First-principles data

With r2SCAN with HSE06 band edges, we obtain for a RhBi contact on diamond(111) (remark: this method failed its lab check) an electron barrier of 4.10 eV and a hole barrier of 1.20 eV. Calculations on stannite-type Cu2CdGeTe4(001) covered by rock-salt niobium nitride (100) with r2SCAN+rVV10 with HSE06 band edges (remark: this method failed a lab check: a barrier's change between two metals on one substrate) yield an electron barrier of 0.03 eV and a hole barrier of 0.50 eV.